Calculated properties

When a sheet of WMoTe4 (space group Cm) (2 layers) is calculated with r2SCAN+D3(BJ), the energy of cleavage is 0.44 J/m2. We ran r2SCAN on ZnSrGe (space group P63/mmc) and found that its formation energy from the elements is -0.63 eV atom⁻¹. When CaSn (space group Cmcm) is calculated with r2SCAN, the lowest plasma energy E_p over electric-field directions is 2.29 eV, the α_sol (flat surface) is 59 %, the localised surface plasmon Q factor (−ε_1/ε_2) for 633 nm light is 0.00, the optical reflectance for 633 nm light is 45 %, the luminous transmittance in daylight (10 nm film) is 23 % and the 633 nm reflectivity contrast between light polarizations is 12 points. When PbHg2Ra2 (space group Immm) is calculated with r2SCAN+rVV10, the formation energy from the elements is -0.53 eV atom⁻¹. We ran r2SCAN on Mg4AlSbTe4 (space group P3m1) and found that its theoretical density is 3.82 g/cm3 and its atomization energy per atom is 3.08 eV atom⁻¹. We ran PBE+U on CrBe4O5 (space group P42/mmc) and found that its theoretical density is 3.53 g/cm3. When CrCo3AgSe5 (space group R3m) is calculated with r2SCAN, the highest magnetic moment on any atom is 2.97 μB, the J_s is 0.00 T and the lowest energy among non-FM spin configurations, referenced to FM is -104.2 meV per magnetic atom. We ran TPSS on Li5In3O4 (space group C2/m) and found that its theoretical band gap is 0.00 eV.